Simulation summary

HfNbO4 [P21/c], (21-1) surface by r²SCAN (remark: on (21−1), N next to Hf, H to O) => r2SCAN NH3* dissociation barrier 0.41 eV, r²SCAN transition state energy for dissociative chemisorption of NH3 -0.91 eV, final-state energy for NH3 dissociation onto adjacent sites (r2SCAN) -1.02 eV